Calculated properties

crystal, symmetry, theory, average electron effective mass [m_0]
Rb2Pm2PaS6, C2/m, r2SCAN+rVV10, 1.30
Y2InSbO7, Ama2, r2SCAN, 0.38